Gd2S3-type Y2O3 in Pnma / r2SCAN / vibrational free energy (50 K) 58 meV/atom / vibrational free energy (100 K) 56 meV/atom / vibrational free energy (200 K) 47 meV/atom / vibrational free energy (298 K) 29 meV/atom / vibrational free energy (600 K) -62 meV/atom / vibrational free energy (1000 K) -241 meV/atom